Simulation summary

r2SCAN + spin-orbit coupling predicts that Al1 Mn3 Pt4 (I4/mmm) has a magnetocrystalline anisotropy constant of 4.68 MJ/m³ and a MAE of 1.1 meV per magnetic atom.

r2SCAN + spin-orbit coupling predicts that Cu1 Ni5 Rh2 (I4/mmm) has a magnetocrystalline anisotropy constant of 1.37 MJ/m³, a MAE of 0.11 meV per magnetic atom, an anisotropy field of 5.2 T, a dimensionless magnetic hardness (κ) of 1.97, a theoretical limit of the magnetic energy product (BH)_max of 89 kJ/m³ and a spin part of the magnetisation of 0.67 T.